Computed values

LaMgAg4 in F-43m was studied in r2SCAN meta-GGA, where its E_above_hull equals 41 meV per atom, its atomization energy per atom equals 3.07 eV atom⁻¹, its D(EF) equals 0.49 per eV per atom, its unenhanced Sommerfeld coefficient γ equals 6.90 mJ/(mol K²) and its theoretical density equals 7.75 g/cm3.
CH3KN2O in Pbca was studied in r²SCAN+rVV10, where its vibrational entropy S_vib at T = 50 K equals 12.0 J/(mol K), its vibrational entropy S_vib at T = 100 K equals 39.2 J/(mol K), its vibrational entropy S_vib at T = 200 K equals 83.2 J/(mol K), its vibrational entropy S_vib at T = 298 K equals 117.6 J/(mol K), its vibrational entropy S_vib at T = 600 K equals 199.2 J/(mol K) and its vibrational entropy S_vib at T = 1000 K equals 275.2 J/(mol K).
Within r²SCAN, harmonic, at constant volume, Zn2TiON2 in P2_1 is found to have a harmonic heat capacity at 298 K by r2SCAN of 112.8 J/(mol K).
thallium oxalate (Tl2C2O4) in P2_1/c was studied in r²SCAN+rVV10, where its CV,m at 50 K equals 60.0 J/(mol K), its CV,m at 100 K equals 91.2 J/(mol K), its CV,m at 200 K equals 119.2 J/(mol K), its CV,m at 298 K equals 136.0 J/(mol K), its CV,m at 600 K equals 168.0 J/(mol K) and its CV,m at 1000 K equals 184.8 J/(mol K).